DFT results

formula & space group & method & volume of the conventional unit cell [Å³] & number of atoms in the cell \\
\hline
CdZnO2 & Pmn21 & DFT (PBEsol) & 109.8 & 8 \\